When rhombohedral Hg2Zn3S2Se3 [R3m, no. 160] is calculated with optB86b-vdW (remark: doubtful: it includes the strain energy of another functional's geometry), the heat of formation is -0.5 eV atom⁻¹.
We ran HSE06 on Ni2CoTi3(PO4)6 [P1] and found that its largest magnitude of the magnetisation integrated over one Co-centred atomic sphere is 2.61 μ_B and its largest magnitude of the magnetisation integrated over one Ni-centred atomic sphere is 1.77 μ_B.
When tetragonal Ti2MnIr2ZnAl2 [P-4m2, no. 115] is calculated with r2SCAN, the main component Vzz of the EFG tensor at Ti is -1.59 ×10²¹ V/m², the titanium electric field gradient (EFG) asymmetry parameter is 0.85, the absolute value of the nuclear quadrupole coupling constant of titanium is 9.47 MHz, the highest nuclear quadrupole resonance frequency of titanium is 1.87 MHz, the main component Vzz of the EFG tensor at Mn is -0.99 ×10²¹ V/m² and the manganese electric field gradient (EFG) asymmetry parameter is 0.00.
We ran r2SCAN on hexagonal La8IrIn3 [P63mc, no. 186] and found that its In 5s PDOS per atom integrated over occupied states is 1.2, its indium 5s band centre (filled states only, Fermi level at zero) is -5.38 eV, its In 5p PDOS per atom integrated over occupied states is 2.2 and its indium 5p band centre (filled states only, Fermi level at zero) is -1.36 eV.
We ran r2SCAN on sillenite Bi12TiO20 and found that its mean Bader basin volume V_Bader of Bi is 19.9 Å³, its mean Bader basin volume V_Bader of Ti is 8.1 Å³ and its mean Bader basin volume V_Bader of O is 14.3 Å³.
When orthorhombic Cr2MnAl [Immm, no. 71] is calculated with r2SCAN, the Drude plasma frequency is 2.51 eV, the Fermi-surface rms average of vF is 2.29 ×10⁵ m/s, the bulk resistivity × electron mean free path is 20.0 ×10⁻¹⁶ Ω m², the plasma frequency along the direction where it is lowest is 2.18 eV, the ħω_p (max) is 2.66 eV and the product of bulk resistivity and mean free path (ρ0λ) along the optimal axis is 17.2 ×10⁻¹⁶ Ω m².
When monoclinic C10H16CoN2O4S4 [P21/c, no. 14] is calculated with r²SCAN+rVV10, the H–O nearest-neighbor distance is 0.99 Å, the H–C nearest-neighbor distance is 1.08 Å, the N–O nearest-neighbor distance is 1.34 Å, the shortest C–C bond length is 1.35 Å, the N–C nearest-neighbor distance is 1.35 Å and the C–S nearest-neighbor distance is 1.69 Å.
When tetragonal SrCu2As2 [P4/nmm, no. 129] is calculated with r2SCAN, the bulk modulus B0 is 83 GPa.
We ran r2SCAN on tetragonal Ba2Pt4AgGe3 [P-4m2, no. 115] and found that its reflectance at 450 nm is 42 %, its reflectance at 550 nm is 53 %, its reflectance at 633 nm is 50 % and its reflectance at 650 nm is 50 %.
We ran r2SCAN on SrIrO3 [R-3c] and found that its main component Vzz of the EFG tensor at Sr is 5.32 ×10²¹ V/m², its strontium electric field gradient (EFG) asymmetry parameter is 0.04, its absolute value of the nuclear quadrupole coupling constant of strontium is 39.2 MHz, its highest nuclear quadrupole resonance frequency of strontium is 6.54 MHz, its main component Vzz of the EFG tensor at O is 13.3 ×10²¹ V/m² and its oxygen electric field gradient (EFG) asymmetry parameter is 0.08.
We ran r2SCAN on trigonal BaSb2O6 (barium antimonate) [P-31m, no. 162] (at 300 kelvin) and found that its phonon thermal conductivity (κph) is 8.3 W/m·K, its κL (isotopically pure) is 8.4 W/m·K, its lattice thermal conductivity at a grain size of 100 nm is 6.1 W/m·K, its lattice component of thermal diffusivity is 4.3 mm²/s, its volumetric specific heat at constant volume is 1.96 MJ/(m³ K) and its heat-capacity-weighted relative anharmonic linewidth (% of phonon frequency) is 0.93.
We ran r²SCAN + SOC on triclinic BaAgF6 [P-1, no. 2] and found that its local orbital moment on Ag with [−0.21 1 0.71] as the spin quantisation axis is 0.004 μ_B and its local orbital moment on Ag with [1 0.20 0.37] as the spin quantisation axis is 0.064 μ_B.